Calculated properties

According to DFT (r2SCAN), Ir5Ga2Si (space group Pbam) has an E above hull of 12 meV per atom, a cohesive energy per atom of 6.17 eV atom⁻¹, a total DOS at the Fermi energy of 0.29 per eV per atom, an unenhanced Sommerfeld coefficient γ of 5.44 mJ/(mol K²), a mass per unit volume of 17 g/cm3 and a DFT+SOC formation energy of -0.391 eV atom⁻¹.

According to DFT (r2SCAN), Y2Rh3IrP4 (space group P-4m2) has an E above hull of 74 meV per atom, a cohesive energy per atom of 5.68 eV atom⁻¹, a total DOS at the Fermi energy of 0.38 per eV per atom, an unenhanced Sommerfeld coefficient γ of 9.0 mJ/(mol K²), a mass per unit volume of 8.39 g/cm3 and a DFT+SOC formation energy of -1.153 eV atom⁻¹.

At the r²SCAN+U level, Ba4Y2Cu5PdO14 (space group Fmmm) shows an E above hull of 27 meV per atom, a total DOS at the Fermi energy of 0.18 per eV per atom, an unenhanced Sommerfeld coefficient γ of 10.9 mJ/(mol K²) and a mass per unit volume of 6.50 g/cm3.

At the DFT (r2SCAN) level, Fe2Pd3 (space group I4/mmm) shows an E above hull of 6 meV per atom, a cohesive energy per atom of 4.47 eV atom⁻¹, a total DOS at the Fermi energy of 0.61 per eV per atom, an unenhanced Sommerfeld coefficient γ of 7.20 mJ/(mol K²) and a mass per unit volume of 10.25 g/cm3.

According to DFT (r2SCAN), TiTaMoRu (space group F-43m) has an E above hull of 80 meV per atom, a cohesive energy per atom of 6.58 eV atom⁻¹, a total DOS at the Fermi energy of 0.87 per eV per atom, an unenhanced Sommerfeld coefficient γ of 8.16 mJ/(mol K²), a mass per unit volume of 11.37 g/cm3 and a DFT+SOC formation energy of -0.441 eV atom⁻¹.

At the r²SCAN+rVV10 level, Am2Se2S (space group Cmcm) shows an E above hull of 64 meV per atom, a cohesive energy per atom of 4.63 eV atom⁻¹, a total DOS at the Fermi energy of 0.86 per eV per atom, an unenhanced Sommerfeld coefficient γ of 10.20 mJ/(mol K²), a mass per unit volume of 8.76 g/cm3 and a DFT+SOC formation energy of -1.922 eV atom⁻¹.

According to DFT (r2SCAN), Hf2C (space group P-3m1) has an E above hull of 47 meV per atom, a cohesive energy per atom of 7.51 eV atom⁻¹, a total DOS at the Fermi energy of 0.57 per eV per atom, an unenhanced Sommerfeld coefficient γ of 4.05 mJ/(mol K²), a mass per unit volume of 12.41 g/cm3 and a DFT+SOC formation energy of -0.731 eV atom⁻¹.

According to DFT (r2SCAN), ScTaN2 (space group R3m) has an E above hull of 103 meV per atom, a cohesive energy per atom of 7.15 eV atom⁻¹, a total DOS at the Fermi energy of 0.004 per eV per atom, an unenhanced Sommerfeld coefficient γ of 0.04 mJ/(mol K²), a mass per unit volume of 9.68 g/cm3 and a DFT+SOC formation energy of -1.758 eV atom⁻¹.

According to DFT (r2SCAN), Ti6CrFe5 (space group Immm) has an E above hull of 33 meV per atom, a cohesive energy per atom of 4.73 eV atom⁻¹, a total DOS at the Fermi energy of 0.58 per eV per atom, an unenhanced Sommerfeld coefficient γ of 16.6 mJ/(mol K²) and a mass per unit volume of 6.30 g/cm3.

At the DFT (r2SCAN) level, Pd3Pt3Cu2 (space group Pmmm) shows an E above hull of 7 meV per atom, a cohesive energy per atom of 4.75 eV atom⁻¹, a total DOS at the Fermi energy of 0.89 per eV per atom, an unenhanced Sommerfeld coefficient γ of 16.80 mJ/(mol K²), a mass per unit volume of 15.01 g/cm3 and a DFT+SOC formation energy of -0.098 eV atom⁻¹.

At the r²SCAN+U level, Ag3CoPd3O8 (space group C2/m) shows an E above hull of 123 meV per atom, a total DOS at the Fermi energy of 0.21 per eV per atom, an unenhanced Sommerfeld coefficient γ of 7.5 mJ/(mol K²) and a mass per unit volume of 7.47 g/cm3.

According to DFT (r2SCAN), LaPdSn3 (space group Pmn21) has an E above hull of 40 meV per atom, a cohesive energy per atom of 4.22 eV atom⁻¹, a total DOS at the Fermi energy of 0.25 per eV per atom, an unenhanced Sommerfeld coefficient γ of 2.95 mJ/(mol K²), a mass per unit volume of 7.70 g/cm3 and a DFT+SOC formation energy of -0.658 eV atom⁻¹.

At the DFT (r2SCAN) level, EuIrSn2 (space group Cmcm) shows an E above hull of 0.0 meV per atom, a cohesive energy per atom of 4.61 eV atom⁻¹, a total DOS at the Fermi energy of 0.54 per eV per atom, an unenhanced Sommerfeld coefficient γ of 5.08 mJ/(mol K²), a mass per unit volume of 10.43 g/cm3 and a DFT+SOC formation energy of -0.653 eV atom⁻¹.

At the DFT (r2SCAN) level, Co4GeAs3 (space group Pm) shows an E above hull of 3 meV per atom, a cohesive energy per atom of 4.11 eV atom⁻¹, a total DOS at the Fermi energy of 0.36 per eV per atom, an unenhanced Sommerfeld coefficient γ of 6.72 mJ/(mol K²) and a mass per unit volume of 8.51 g/cm3.

At the DFT (r2SCAN) level, TaCo2Cu (space group P4/mmm) shows an E above hull of 92 meV per atom, a cohesive energy per atom of 5.34 eV atom⁻¹, a total DOS at the Fermi energy of 0.12 per eV per atom, an unenhanced Sommerfeld coefficient γ of 1.12 mJ/(mol K²), a mass per unit volume of 12.43 g/cm3 and a DFT+SOC formation energy of -0.018 eV atom⁻¹.

According to DFT (r2SCAN), Mg4Pd5Cu (space group P4/mmm) has an E above hull of 8 meV per atom, a cohesive energy per atom of 3.74 eV atom⁻¹, a total DOS at the Fermi energy of 0.29 per eV per atom, an unenhanced Sommerfeld coefficient γ of 6.9 mJ/(mol K²) and a mass per unit volume of 7.61 g/cm3.

At the DFT (r2SCAN) level, GdRhSi3 (space group I4mm) shows an E above hull of 0.0 meV per atom, a cohesive energy per atom of 5.50 eV atom⁻¹, a total DOS at the Fermi energy of 0.31 per eV per atom, an unenhanced Sommerfeld coefficient γ of 3.65 mJ/(mol K²) and a mass per unit volume of 6.73 g/cm3.

At the DFT (r2SCAN) level, ZrFeGa (space group Imma) shows an E above hull of 68 meV per atom, a cohesive energy per atom of 4.81 eV atom⁻¹, a total DOS at the Fermi energy of 0.59 per eV per atom, an unenhanced Sommerfeld coefficient γ of 4.14 mJ/(mol K²) and a mass per unit volume of 7.56 g/cm3.

According to DFT (r2SCAN), HfPtAl (space group P-62m) has an E above hull of 9 meV per atom, a cohesive energy per atom of 6.32 eV atom⁻¹, a total DOS at the Fermi energy of 0.65 per eV per atom, an unenhanced Sommerfeld coefficient γ of 4.62 mJ/(mol K²), a mass per unit volume of 12.75 g/cm3 and a DFT+SOC formation energy of -1.118 eV atom⁻¹.

According to DFT (r2SCAN), ZnCrN2 (space group Pna21) has an E above hull of 57 meV per atom, a cohesive energy per atom of 4.05 eV atom⁻¹, a total DOS at the Fermi energy of 0.08 per eV per atom, an unenhanced Sommerfeld coefficient γ of 0.76 mJ/(mol K²) and a mass per unit volume of 5.37 g/cm3.

According to DFT (r2SCAN), HfTi3Ru2 (space group P4/mmm) has an E above hull of 49 meV per atom, a cohesive energy per atom of 6.03 eV atom⁻¹, a total DOS at the Fermi energy of 0.65 per eV per atom, an unenhanced Sommerfeld coefficient γ of 9.24 mJ/(mol K²), a mass per unit volume of 9.05 g/cm3 and a DFT+SOC formation energy of -0.532 eV atom⁻¹.

At the DFT (r2SCAN) level, Mo2ZnC (space group R3m) shows an E above hull of 97 meV per atom, a cohesive energy per atom of 5.11 eV atom⁻¹, a total DOS at the Fermi energy of 0.60 per eV per atom, an unenhanced Sommerfeld coefficient γ of 5.64 mJ/(mol K²) and a mass per unit volume of 8.54 g/cm3.

At the r²SCAN+rVV10 level, RbAg2Br4 (space group P42/mmc) shows an E above hull of 130 meV per atom, a cohesive energy per atom of 2.61 eV atom⁻¹, a total DOS at the Fermi energy of 0.70 per eV per atom, an unenhanced Sommerfeld coefficient γ of 11.62 mJ/(mol K²) and a mass per unit volume of 4.17 g/cm3.

According to DFT (r2SCAN), Ta2NiRu (space group I4/mmm) has an E above hull of 112 meV per atom, a cohesive energy per atom of 6.96 eV atom⁻¹, a total DOS at the Fermi energy of 0.63 per eV per atom, an unenhanced Sommerfeld coefficient γ of 5.92 mJ/(mol K²), a mass per unit volume of 14.53 g/cm3 and a DFT+SOC formation energy of -0.255 eV atom⁻¹.